Q: What does DFT-r2SCAN give for tetragonal CaMg2Sc in P4/mmm, no. 123?
A: The E_above_hull is 59 meV per atom, the atomization energy per atom is 2.42 eV per atom, the electronic density of states at the Fermi level N(E_F) is 0.73 per eV per atom, the band-structure Sommerfeld coefficient γ_band is 6.92 mJ/(mol K²) and the mass density is 2.06 g/cm³.

Task: estimate the DFT-r2SCAN result for Ag2RhF6 in P21/c.
Answer: E_above_hull 13 meV per atom, atomization energy per atom 3.36 eV per atom, electronic density of states at the Fermi level N(E_F) 0.45 per eV per atom, band-structure Sommerfeld coefficient γ_band 9.63 mJ/(mol K²) and mass density 5.09 g/cm³